When Li2SrMnCl6 in R3 is calculated with r2SCAN+U, the energy above hull is 45 meV/atom and the density is 2.67 g/cm³.

When hexagonal LaInO$_{3}$ in P6$_{3}$cm is calculated with r2SCAN, the r2SCAN gap without the coupling is 2.71 eV.